formula, space group, theory, unit cell volume [Å³], number of formula units Z
Cu₂Ga₂Te₃Se, C2, DFT (PBEsol), 406.6, 2